Computed values

Q: What does r2SCAN+rVV10 give for cubic Cr2SnTe4 (Fd-3m, No. 227)?
A: The energy above the ground-state hull is 92 meV/atom, the E_coh is 3.31 eV atom⁻¹, the total DOS at the Fermi energy is 0.60 per eV per atom, the bare electronic specific heat coefficient γ is 9.87 mJ/(mol K²), the ρ is 5.84 g/cm3 and the SOC-corrected formation energy is -0.307 eV atom⁻¹.

Task: estimate the r2SCAN result for cubic NbRuCu4 (F-43m, No. 216).
Answer: energy above the ground-state hull 74 meV/atom, E_coh 4.75 eV atom⁻¹, total DOS at the Fermi energy 0.57 per eV per atom, bare electronic specific heat coefficient γ 8.04 mJ/(mol K²) and ρ 9.83 g/cm3

Q: What does r2SCAN+U give for trigonal Pb3Mn2PaO9 (P-3m1, No. 164)?
A: The energy above the ground-state hull is 77 meV/atom, the total DOS at the Fermi energy is 0.07 per eV per atom, the bare electronic specific heat coefficient γ is 2.4 mJ/(mol K²), the ρ is 9.14 g/cm3 and the SOC-corrected formation energy is -2.059 eV atom⁻¹.

Task: estimate the r2SCAN result for orthorhombic NbCoRuIr (Pmmm, No. 47).
Answer: energy above the ground-state hull 55 meV/atom, E_coh 6.45 eV atom⁻¹, total DOS at the Fermi energy 0.65 per eV per atom, bare electronic specific heat coefficient γ 6.12 mJ/(mol K²), ρ 13.26 g/cm3 and SOC-corrected formation energy -0.309 eV atom⁻¹

Q: What does r2SCAN give for trigonal CoAuSn2 (P-3m1, No. 164)?
A: The energy above the ground-state hull is 39 meV/atom, the E_coh is 3.70 eV atom⁻¹, the total DOS at the Fermi energy is 0.46 per eV per atom, the bare electronic specific heat coefficient γ is 4.36 mJ/(mol K²), the ρ is 10.57 g/cm3 and the SOC-corrected formation energy is -0.041 eV atom⁻¹.

Q: What does r2SCAN give for monoclinic VW2Al8 (C2/m, No. 12)?
A: The energy above the ground-state hull is 19 meV/atom, the E_coh is 4.71 eV atom⁻¹, the total DOS at the Fermi energy is 0.36 per eV per atom, the bare electronic specific heat coefficient γ is 9.2 mJ/(mol K²), the ρ is 6.49 g/cm3 and the SOC-corrected formation energy is -0.218 eV atom⁻¹.

Task: estimate the r2SCAN result for tetragonal Y2RhPt3Ga4 (P-4m2, No. 115).
Answer: energy above the ground-state hull 11 meV/atom, E_coh 5.24 eV atom⁻¹, total DOS at the Fermi energy 0.61 per eV per atom, bare electronic specific heat coefficient γ 14.5 mJ/(mol K²), ρ 10.47 g/cm3 and SOC-corrected formation energy -1.019 eV atom⁻¹

Q: What does r2SCAN give for orthorhombic Y3Rh7P2 (Cmmm, No. 65)?
A: The energy above the ground-state hull is 0.0 meV/atom, the E_coh is 5.80 eV atom⁻¹, the total DOS at the Fermi energy is 0.53 per eV per atom, the bare electronic specific heat coefficient γ is 14.9 mJ/(mol K²) and the ρ is 8.64 g/cm3.

Q: What does r2SCAN give for Ti5Re4Ga (P4/mmm)?
A: The energy above the ground-state hull is 24 meV/atom, the E_coh is 6.14 eV atom⁻¹, the total DOS at the Fermi energy is 0.63 per eV per atom, the bare electronic specific heat coefficient γ is 14.8 mJ/(mol K²), the ρ is 11.58 g/cm3 and the SOC-corrected formation energy is -0.480 eV atom⁻¹.

Q: What does r2SCAN give for Mg2NiSi (P63/mmc)?
A: The energy above the ground-state hull is 65 meV/atom, the E_coh is 3.46 eV atom⁻¹, the total DOS at the Fermi energy is 0.36 per eV per atom, the bare electronic specific heat coefficient γ is 3.36 mJ/(mol K²) and the ρ is 3.60 g/cm3.

Q: What does r2SCAN give for tetragonal La2PdCu3As4 (P-4m2, No. 115)?
A: The energy above the ground-state hull is 35 meV/atom, the E_coh is 4.33 eV atom⁻¹, the total DOS at the Fermi energy is 0.28 per eV per atom, the bare electronic specific heat coefficient γ is 6.6 mJ/(mol K²) and the ρ is 7.77 g/cm3.

Q: What does r2SCAN give for tetragonal Hf4NbAl3 (P4/mmm, No. 123)?
A: The energy above the ground-state hull is 88 meV/atom, the E_coh is 5.64 eV atom⁻¹, the total DOS at the Fermi energy is 0.27 per eV per atom, the bare electronic specific heat coefficient γ is 5.12 mJ/(mol K²), the ρ is 9.72 g/cm3 and the SOC-corrected formation energy is -0.314 eV atom⁻¹.

Task: estimate the r2SCAN result for hexagonal TaPtZn (P-62m, No. 189).
Answer: energy above the ground-state hull 14 meV/atom, E_coh 5.55 eV atom⁻¹, total DOS at the Fermi energy 0.45 per eV per atom, bare electronic specific heat coefficient γ 3.15 mJ/(mol K²), ρ 15.86 g/cm3 and SOC-corrected formation energy -0.516 eV atom⁻¹

Q: What does r2SCAN give for tetragonal Ag8Si (I4/mmm, No. 139)?
A: The energy above the ground-state hull is 99 meV/atom, the E_coh is 2.97 eV atom⁻¹, the total DOS at the Fermi energy is 0.27 per eV per atom, the bare electronic specific heat coefficient γ is 5.67 mJ/(mol K²) and the ρ is 9.68 g/cm3.

Task: estimate the r2SCAN result for LaSc2Zr (P4/mmm).
Answer: energy above the ground-state hull 88 meV/atom, E_coh 4.34 eV atom⁻¹, total DOS at the Fermi energy 1.49 per eV per atom, bare electronic specific heat coefficient γ 14.04 mJ/(mol K²) and ρ 4.88 g/cm3

Task: estimate the r2SCAN result for RhZn4 (I4/m).
Answer: energy above the ground-state hull 40 meV/atom, E_coh 2.55 eV atom⁻¹, total DOS at the Fermi energy 0.31 per eV per atom, bare electronic specific heat coefficient γ 3.65 mJ/(mol K²) and ρ 8.89 g/cm3